r²SCAN run on Pd7Se4 in P21212, neutral Pd vacancy, site 2a at 0 0 0.18, Pd-rich finished: formation energy without structural relaxation = 0.53 eV, ΔM_tot = 0.0 μ_B